Computed values

Formula  Space group  Case  Functional  Remark  Result
monoclinic Ga3NO3  Pm, #6  -  HSE06  -  computed bandgap energy 2.5 eV
rhombohedral ordered Pt2Sn0.5Si0.5  R-3m, #166  -  r2SCAN  -  resistivity–mean free path product along the worst axis 17.0 ×10⁻¹⁶ Ω m²
Ag2Au2Sn  P4/mbm  -  r2SCAN  -  electron occupation of the 5p subshell per tin atom 2.8; centroid of the occupied Sn 5p PDOS (EF = 0) -3.36 eV
CaCuGaGe2  I-4m2  -  r2SCAN  -  free-carrier plasma frequency 3.48 eV; root mean square (RMS) electron velocity on the Fermi surface 6.01 ×10⁵ m/s; ρ0λ product 26.8 ×10⁻¹⁶ Ω m²; lowest plasma frequency ωp 3.05 eV; maximum Drude plasma frequency 3.67 eV; resistivity–mean free path product along the best axis 24.5 ×10⁻¹⁶ Ω m²
hexagonal O9Si3SrZr  P-6c2, #188  at 600 K  r2SCAN  -  frequency ω at which the normalized cumulative κL reaches 50% 57 cm-1; frequency ω at which the normalized cumulative κL reaches 90% 390 cm-1
Fe3Al  I4/mmm  -  r2SCAN  -  bandwidth of hyperbolic dispersion 0.00 eV; interband ε2 averaged over 800–2500 nm 20
orthorhombic Ge2Pd  Pnnm, #58  -  r2SCAN  -  resistivity–mean free path product along the worst axis 17.3 ×10⁻¹⁶ Ω m²
tetragonal CaGeIr2Si  I4mm, #107  -1% biaxial strain in the (100) plane  HSE06  without LO-TO splitting  maximum zone-center phonon frequency (no LO-TO splitting) 423 cm-1
cubic Al12Ru  Im-3, #204  -  r2SCAN  -  Vzz at the Ru nucleus 0.00 ×10²¹ V/m²; Vzz at the Al nucleus 1.19 ×10²¹ V/m²; asymmetry parameter of the electric field gradient at Al 0.44; Al NQCC (absolute value) 4.23 MHz; highest-frequency Al NQR line 1.23 MHz
IrBr3  P-31m  -  r2SCAN+rVV10  -  computed bandgap energy 1.8 eV
monolayer GeH stacked on monolayer SnSe2  -  -  r2SCAN+rVV10 with HSE06 band edges  unreliable, as it has next to no gap  electron barrier from SnSe2 into GeH 1.56 eV
orthorhombic LaN3Nb2  Immm, #71  -  r2SCAN  -  minimum Nb–N interatomic distance 2.08 angstrom; minimum La–N interatomic distance 2.63 angstrom
monoclinic Nb6O13  C2/m, #12  -  r2SCAN  -  average volume per atom 14 Å³ per atom
MnScCl6  C2  -  r2SCAN+U+rVV10  -  formation energy per atom -1.8 eV per atom
Ta2Fe3Rh  P63/mmc  -  r2SCAN  -  orbital-resolved DOS at EF for Ta 5d (eV⁻¹ per Ta atom) 1.15; orbital-resolved DOS at EF for Fe 3d (eV⁻¹ per Fe atom) 0.61; orbital-resolved DOS at EF for Rh 4d (eV⁻¹ per Rh atom) 0.65
monoclinic Ag2HgS3SiTe  Cm, #8  -  r2SCAN+rVV10  -  mean onsite force constant of the silver atoms 50 N/m; mean onsite force constant of the mercury atoms 62 N/m; mean onsite force constant of the silicon atoms 254 N/m; mean onsite force constant of the tellurium atoms 125 N/m; mean onsite force constant of the sulfur atoms 142 N/m
monoclinic ClO4WY  C2/m, #12  -  r2SCAN  -  formation energy per atom -2.8 eV per atom
tetragonal O4SnTi  P-42_1m, #113  -  r2SCAN  -  clamped-ion permittivity ε∞ computed with the r2SCAN functional 5.36
P4/nmm LaSF(001) with a Cmcm ZrSi2(010) overlayer  -  -  r2SCAN+rVV10  -  shortest interfacial contact distance 2.52 angstrom
trigonal CaMg2Sb2  P-3m1, #164  -  r2SCAN+rVV10  -  elastic modulus c11 88.5 GPa; elastic modulus c12 30.1 GPa; elastic modulus c13 22.6 GPa; elastic modulus c33 76.4 GPa; elastic modulus c44 31.8 GPa; elastic modulus c14 3.7 GPa
rhombohedral ordered ZnSe0.8S0.2  R3m, #160  -  r2SCAN  -  formation energy per atom -0.9 eV per atom
Pd6Cu5S  Immm  -  r2SCAN  -  bare intraband plasma frequency ħω_p 3.18 eV; lowest principal unscreened plasma frequency 2.91 eV; Q_LSP (−ε′/ε″) at 633 nm 0.28; solar absorptivity of the opaque material 38 %; daylight transmission at 10 nm thickness 25 %; bandwidth of hyperbolic dispersion 0.00 eV
cubic BiRhSe  P2_13, #198  -  r2SCAN  -  position of the strongest infrared absorption band 148 cm-1; integrated intensity of the strongest infrared absorption band 377 km/mol; combined IR intensity of all vibrational modes 731 km/mol; highest LO frequency of the IR-active modes 227 cm-1
tetragonal AlCa2Pd3Si4  P-4m2, #115  -  r2SCAN  -  electron occupation of the 4d subshell per palladium atom 9.3; centroid of the occupied Pd 4d PDOS (EF = 0) -4.12 eV; electron occupation of the 3p subshell per aluminum atom 2.3; centroid of the occupied Al 3p PDOS (EF = 0) -4.27 eV; electron occupation of the 3p subshell per silicon atom 3.1; centroid of the occupied Si 3p PDOS (EF = 0) -3.32 eV
orthorhombic K2PtTe2  Immm, #71  -  r2SCAN  -  K0 26 GPa
AlB2-type titanium diboride  P6/mmm, #191  boron–titanium anti-site defect pair, charge: 0  r2SCAN  -  site-exchange energy for two neighboring atoms 12.18 eV
monoclinic AcNpRb2Te4  P2/m, #10  -  r2SCAN+rVV10  -  effective mass of holes in a direction inclined at 3° to [101] 1.3 m₀; hole effective mass along b 1.5 m₀; effective mass of holes in the [10−1] direction 20 m₀
CB4Cl6O  R3m  at 4.5 GPa  DD-RSH-CAM  -  computed bandgap energy 6.7 eV
tetragonal BaNiO4Sr  I4mm, #107  -  r2SCAN+U  -  computed energy gap Eg in the insulating spin channel 1.94 eV
orthorhombic calcium orthogermanate (Ca2GeO4)  Fddd, #70  -  r2SCAN  -  ω_max 795 cm-1; maximum ωLO(Γ) 794 cm-1; ⟨ωph⟩ 352 cm-1; Debye temperature θD from the average phonon frequency 675 K; widest phononic band gap 162 cm-1; ZPE 65.5 meV/atom
trigonal Ag2AuInSn4  P-3m1, #164  -  r2SCAN  -  electronic density of states near the Fermi level (within about 0.2 eV) 0.445 states/eV per atom
Ti2MoAl  P4/mmm  -  WC  -  electronic density of states near the Fermi level (within about 0.2 eV) 0.655 states/eV per atom; average electron speed at the Fermi level 3.602 10⁵ m/s